Calculated properties

* dhcp Pd [#194], +1% biaxial strain in the (0001) plane: r²SCAN theoretical Eg 0.00 eV; vs experiment: unstrained Pd (Fm-3m): band gap = 0 eV (a metal, no gap)
* ZrCo4Al [#216]: r²SCAN theoretical Eg 0.00 eV
* K2Ti(BO3)2 [R-3m]: HSE06 theoretical Eg 3.61 eV
* Ga2AlNP2 [#44]: HSE06@PBE theoretical Eg 1.16 eV
* K2BeGeS4 [I-42m]: GW (G0W0@r2SCAN) theoretical Eg 4.59 eV
* Hg2As2O3 [I213]: HSE06+D3 theoretical Eg 0.00 eV
* YbZn2P2 [P-3m1]: HSE06 theoretical Eg 0.75 eV
* antifluorite Na2Se [#225], +2% biaxial strain in the (001) plane: PBEsol theoretical Eg 1.87 eV
* LiNbN2 [#11]: r2SCANh theoretical Eg 2.14 eV
* Cs2PoSeS [#44], start: r²SCAN: GW (G0W0@r2SCAN) theoretical Eg 1.66 eV
* BeZnS2 [#160], +1.5% uniaxial strain along [0001], other dimensions held: PBEsol theoretical Eg 2.66 eV
* InVO3 [#155]: PBE theoretical Eg 0.00 eV
* TiZn3 [#225]: PBEsol theoretical Eg 0.00 eV
* (001)-oriented PdSi surface [#129], 5.0 Å film: PW91 theoretical Eg 0.00 eV; vs experiment: bulk PdSi (B31, Pnma): band gap = 0 eV (a metal, no gap)
* Sb2GaP2As [P3m1]: LDA theoretical Eg 0.00 eV
* ScInN2 [#115], +2.4% uniaxial strain along [001], other dimensions held: r2SCANh theoretical Eg 2.21 eV
* MoO2Br2 [Cm]: r2SCAN+rVV10 theoretical Eg 1.68 eV
* Cs2AgYCl6 [#225]: HSE06 theoretical Eg 5.42 eV
* LiF [#225]: GW (G0W0@PBE) theoretical Eg 13.63 eV; vs experiment: band gap = 13.7 eV (rock salt, mostly low-temperature values)
* K2PbO2 [#2]: G0W0 with spin-orbit coupling theoretical Eg 3.55 eV
* Li5TlS4 [P-3m1]: r²SCAN theoretical Eg 0.78 eV
* In2GaN3 [#139], on the lattice of Sc2GaN3: TPSS theoretical Eg 0.57 eV
* SrSn2P2 [R-3m]: r²SCAN theoretical Eg 0.00 eV
* CdHgS2 [#160]: PBEsol (remark: doubtful: the gap is so narrow that the bands may be crossed or inverted) theoretical Eg 0.05 eV